Computed values

We ran PBEsol on Ag3MnSe4 (I-42m) and found that its volume of the conventional unit cell (16 atoms) is 380.8 Å³.
We ran r2SCAN+D3 on Se (Pm-3m) and found that its volume of the conventional unit cell (1 atom) is 21.91 Å³ and its volume per atom is 21.91 Å³.
We ran PET-OMat-S (machine-learned potential) on InLaTe2 (R3m) and found that its volume of the conventional unit cell (hexagonal axes) is 460.5 Å³ and its number of atoms in the cell is 12.
We ran r2SCAN on half-Heusler PdMnTe and found that its volume of the conventional unit cell (12 atoms) is 251.2 Å³.